compound	symmetry	case	theory	remark	result
SrAsSe3	P21/c	-	DFT-HSE06	-	calculated band gap 2.37 eV
CuAu-type CuInS$_{2}$	-	indium self-interstitial (In$_\text{i}$), under the most favorable growth conditions for the defect	r2SCAN with HSE06 band edges	further charges may be stable	defect formation energy at the valence band maximum (q = +1) 2.01 eV; defect formation energy at the valence band maximum (q = 0) 3.13 eV
monoclinic Sc$_{4}$RuTe	P2$_{1}$/m	-	DFT-r2SCAN	-	V$_{zz}$ at the Ru nucleus 10.7 ×10²¹ V/m²; EFG asymmetry parameter η at the Ru site 0.35; magnitude of e²qQ/h at the Ru site 119 MHz; frequency of the uppermost Ru NQR line 35.0 MHz; V$_{zz}$ at the Te nucleus 6.61 ×10²¹ V/m²; EFG asymmetry parameter η at the Te site 0.63
orthorhombic HfAgAu$_{2}$	Pmmn	-	DFT-r2SCAN	-	V$_{zz}$ at the Ag nucleus 2.62 ×10²¹ V/m²; EFG asymmetry parameter η at the Ag site 0.19
C12H16K2N12O16Zn	C2/m	-	r2SCAN+rVV10	-	bulk/shear modulus ratio 2.86; longitudinal wave velocity 4.74 km/s; sound velocity v$_{T}$ (shear mode) 2.32 km/s; mean sound velocity v$_{m}$ 2.60 km/s; θ$_{D}$ 367 K; minimum phonon thermal conductivity 1.2 W/mK
Mg8Rh4B	Fd-3m	-	DFT-r2SCAN	-	temperature coefficient of resistivity at 300 K 0.37 % per K; ρ(77 K) 5.3 uOhm cm; resistivity of a 8 nm nanowire along the most favorable of the three axes at 300 K 54 uOhm cm; current-weighted electron mean free path at 300 K 6.6 nm; Drude scattering time τ at 300 K 11 fs; electronic thermal conductivity from the Wiedemann–Franz law at 300 K 23 W/mK
R-3m Bi2Te3(0001) on R-3 ZnGeO3(0001)	-	-	r2SCAN+rVV10	-	work of separation 0.432 J/m²; shortest interfacial contact distance 2.95 Å; interfacial dipole shift -0.534 eV
orthorhombic Ti$_{3}$Bi	Cmcm	-	DFT-r2SCAN	-	cell volume per atom 18.8 Å³ per atom